At the WC level, trigonal Ba3SrRh2O9 (space group P-3m1, no. 164) shows a net magnetic moment μ of 0.27 μB/atom.
According to r2SCAN, NiRuPt14 (space group Amm2) has an electronic density of states N(EF) with SO coupling of 1.31 per eV per atom and an atomisation energy per atom including spin-orbit effects of 5.15 eV atom⁻¹.
According to r2SCAN, tetragonal Sr2Rh4InSb3 (space group P-4m2, no. 115) has a hydrostatic bulk modulus of 97.6 GPa.
At the r2SCAN level, trigonal K2Ge4O7 (space group P-3m1, no. 164) shows a number of electrons in occupied 2p states per O atom of 5.0 and an occupied O 2p band center relative to the valence band maximum of -3.47 eV.
According to r2SCAN with HSE06 band edges, the H_{i} defect in rhombohedral AgTaO3 (space group R-3c, no. 167) (in equilibrium with the phases into which the crystal would decompose) (remark: further charges may be stable) has a ΔHf (EF = E_VBM + Eg/2) of 0.87 eV.
At the PBEsol level, orthorhombic CdZnTe2 (space group Pmm2, no. 25) (+1% biaxial strain in the (001) plane) shows a min. optical phonon freq. at Γ (imag. as negative) of 28.31 cm⁻¹.
According to r2SCAN, Th2Zn17-type Sm2Fe15Al2 (space group R-3m, no. 166) has an intraband plasma frequency of 3.00 eV, a Fermi velocity vF (rms) of 2.68 ×10⁵ m/s, a resistivity–mean free path product (ρλ) of 19.5 ×10⁻¹⁶ Ω m², a minimum unscreened plasma frequency of 2.82 eV, a maximum plasma energy ħω_p of 3.32 eV and a resistivity × MFP along the best axis of 17.7 ×10⁻¹⁶ Ω m².
According to LAK, tetragonal CaSc2Pt3 (space group P4/mmm, no. 123) has a density of electronic states g(E) within roughly 0.2 eV on either side of the Fermi level of 0.512 states/eV per atom.